Calculated properties

crystal	space group	theory	lowest zone-center optical phonon frequency (negative if imaginary) [cm-1]	e-ph resistivity at 300 K (I ∥ ab) [μΩ·cm]	ρ_ph(300 K) along c [μΩ·cm]	electron-phonon mass enhancement parameter λ	electron MFP at 300 K [nm]
WMoC	I-4m2, No. 119	PBEsol	132.5	20.16	25.18	0.458	5.877